{"formula": "Hf3Zn", "sg": "Pmm2, orthorhombic", "xc": "DFT (PBEsol)", "cell volume [Å³]": 78.63, "number of formula units Z": 1}
{"formula": "Ti4NbCo5", "sg": "P4/mmm", "xc": "DFT (PBEsol)", "cell volume [Å³]": 128.6, "number of atoms in the cell": 10}